Simulation summary

## CFeY2 [Immm, orthorhombic]
r2SCAN+rVV10 results
total magnetic moment: 0.00 μB per formula unit

## Fe2GeRh3 [P-3m1, trigonal]
DFT (r2SCAN) results
remark: another spin order may be lower
total magnetic moment: 8.24 μB per formula unit

## Mo2O2(PO4)(P2O7) [P21/c]
r2SCAN+U results
total magnetic moment: 1.00 μB per formula unit

## CrHoN3 [C2/c, monoclinic]
DFT (PBE) results
remark: 4f moments left out
total magnetic moment: 0.00 μB per formula unit

## CdO2Zn [Pna21, orthorhombic]
r2SCAN+rVV10 results
total magnetic moment: 0.00 μB per formula unit

## Al2CdS4 [Cmcm, orthorhombic]
DFT (r2SCAN) results
total magnetic moment: 0.00 μB per formula unit

## T′-La4Ni3O8
DFT (PBE) results
remark: doubtful; other calculations of this phase find no net moment
total magnetic moment: 1.87 μB per formula unit

## orthorhombic CrO3Sm
HSE06+D3 results
remark: in its own antiferromagnetic order; 4f moments left out
total magnetic moment: 0.00 μB per formula unit

## Co2Na2NiS4 [C2/m, monoclinic]
r2SCAN+rVV10 results
total magnetic moment: 0.00 μB per formula unit

## MnFe6Pt [P4/mmm]
r2SCAN+rVV10 results
remark: another spin order may be lower
total magnetic moment: 20.14 μB per formula unit

## C2FeN2Se2 [C2/m, monoclinic]
PBEsol+SOC results
remark: not the ground state
total magnetic moment: 4.00 μB per formula unit

## Ge3O8Si [P32, trigonal]
DFT (r2SCAN) results
total magnetic moment: 0.00 μB per formula unit

## AuFe [P4/nmm, tetragonal]
WC results
total magnetic moment: 2.66 μB per formula unit

## B2 LiMg
DFT (r2SCAN) results
total magnetic moment: 0.00 μB per formula unit

## Ag2B2S3Se [C2, monoclinic]
DFT (r2SCAN) results
total magnetic moment: 0.00 μB per formula unit

## LaSi5 [C2/m, monoclinic]
DFT (r2SCAN) results
total magnetic moment: 0.00 μB per formula unit

## AuHgPd2 [I4/mmm, tetragonal]
DFT (r2SCAN) results
total magnetic moment: 0.00 μB per formula unit

## Ga2GeP4Zn [I-4, tetragonal]
DFT (r2SCAN) results
total magnetic moment: 0.00 μB per formula unit

## Ba3Ir2O9 [R-3c, rhombohedral]
DFT (r2SCAN) results
total magnetic moment: 0.00 μB per formula unit

## AgLi2 [P-3m1, trigonal]
DFT (r2SCAN) results
total magnetic moment: 0.00 μB per formula unit

## Co12P7 [P-6, hexagonal]
DFT (r2SCAN) results
total magnetic moment: 0.00 μB per formula unit

## rock-salt AsZr
r2SCAN+rVV10 results
total magnetic moment: 0.00 μB per formula unit

## GeNi3Se2 [P63/mmc, hexagonal]
DFT (r2SCAN) results
remark: the magnetic order is undecided
total magnetic moment: 0.62 μB per formula unit

## double perovskite FeO6Sr2W
DFT (r2SCAN) results
total magnetic moment: 4.0 μB per formula unit